Computed values

| formula | space group | theory | result |
|---|---|---|---|
| AlGa2N3 | Immm | PET-MAD-S 1.6 (machine-learned potential) | volume of the unit cell 107.6 Å³; number of formula units Z 2 |
| Cu6PdSr2Si | R-3m | r2SCAN | unit cell volume (hexagonal axes) 557.1 Å³; number of atoms in the cell 30 |